Calculated properties

Formula & Symmetry & Functional & Remark & Result \\
\hline
Ba2Pt2Zn & Immm & r²SCAN & - & cell volume (Z = 2) 260.2 Å³; volume per atom 26.02 Å³ \\
Cd3BeS2Te2 & Pm, monoclinic & PET-OMAD-S+D3(BJ) (machine-learned potential) & - & cell volume V 202.1 Å³; number of atoms in the cell 8; volume per atom 25.27 Å³ \\
YNbS4 & I41/a, tetragonal & TM & - & volume of the unit cell (Z = 4) 540.1 Å³ \\
ScTiFe4 & F-43m & GGA-PBEsol & doubtful & volume of the conventional unit cell (Z = 4) 307.8 Å³ \\
zinc-blende BeS & F-43m, cubic & revPBE & - & cell volume 118.2 Å³; number of atoms in the cell 8 \\
CeRhIn5 & P4/mmm, tetragonal & r²SCAN+D4 & - & cell volume V (7 atoms) 163.5 Å³ \\
InSe & R3m, rhombohedral & PBE+D3(BJ) & - & cell volume (hexagonal axes) 348.4 Å³; number of formula units Z 6 \\
BSbO4 & I-4, tetragonal & rSCAN & - & conventional cell volume (Z = 2) 157.3 Å³; volume per atom 13.11 Å³ \\
Li2As7Te12 & Cm & r²SCAN & - & volume of the conventional unit cell 1189 Å³; number of formula units Z 2; volume per atom 28.32 Å³ \\
Pb2CGe & P-4m2, tetragonal & rev-vdW-DF2 & - & cell volume 106.6 Å³; number of atoms in the cell 4 \\
CoCu2Au3In6 & P2/m, monoclinic & PET-OMat-S (machine-learned potential) & - & conventional cell volume (Z = 1) 253.4 Å³ \\
CaC2 & I4/mmm, tetragonal & r²SCAN+rVV10 & - & unit-cell volume (6 atoms) 94.32 Å³ \\
Ca4FeNi2C5 & C2/m & HSE06 & not the ground state; doubtful: the cell isn't fully relaxed & volume of the conventional unit cell 388.6 Å³; number of formula units Z 2 \\
Al4N2PAs & Cm, monoclinic & r²SCAN & - & unit cell volume 247.9 Å³; number of atoms in the cell 16 \\
SrLiP & P-6m2 & GGA-PBEsol & - & unit cell volume (Z = 1) 65.39 Å³ \\
CaAl2Si2-type BaMg2As2 & P-3m1, trigonal & r²SCAN+rVV10 & - & unit cell volume (5 atoms) 133.5 Å³ \\
La2Ni4AsPN2 & Amm2, orthorhombic & SevenNet-l3i5 (machine-learned potential) & - & unit cell volume 284.9 Å³; number of atoms in the cell 20 \\
CdHgPCl & P3m1, trigonal & AM05 & - & cell volume 113.1 Å³; number of atoms in the cell 4; volume per atom 28.27 Å³ \\
RbPbBr2I & P4/mmm & PBE+D3(BJ) & - & volume of the conventional unit cell 219.6 Å³; number of atoms in the cell 5 \\
Ba6ZrSe5S3 & Fmm2 & LDA & - & cell volume V (60 atoms) 2008 Å³; volume per atom 33.47 Å³ \\
Cu3GeTe4 & I-42m & r²SCAN+rVV10 & - & unit cell volume (16 atoms) 412.2 Å³ \\
Cs2PbTe2 & Ibam & r²SCAN & - & cell volume V (20 atoms) 1031 Å³; volume per atom 51.56 Å³ \\
Ni5GaAl2 & Cmmm, orthorhombic & r²SCAN & - & unit cell volume (16 atoms) 181.9 Å³ \\
In4C2SSe & I-4, tetragonal & GGA-PBEsol & - & cell volume V (16 atoms) 335.5 Å³ \\